Simulation summary

r2SCAN, Reuss's bound at 300 K predicts that Lu2IrGe2 in #12 has a bulk modulus in the Reuss approximation at T = 300 K from the r2SCAN meta-GGA of 108.6 GPa.